## triclinic C16H22Br6F2Sb2Sn in P-1
HSE06+D3(BJ) results
formation energy per atom: -0.24 eV per atom

## trigonal Zr5Na4O12 in P-3m1
r2SCAN meta-GGA results
avg. Bader charge (Na): 0.90 e
avg. Bader charge (Zr): 2.63 e
avg. Bader charge (O): -1.39 e

## amorphous Si64Ba36 oxynitride with 49% N
r2SCAN+rVV10 results
remark: a learned potential made the glass
mass per unit volume: 4.037 g/cm^3
Young's modulus: 81.976 GPa
average coordination number of the cations: 5.262
avg. bond length: 2.306 Å
per-atom formation energy: -2.166 eV per atom

## Y2Ir4ZnSn3 in P-4m2, 119Sn Mössbauer spectrum
r2SCAN meta-GGA results
average Mössbauer isomer shift (IS) referenced to CaSnO3 or SnO2: 1.44 mm/s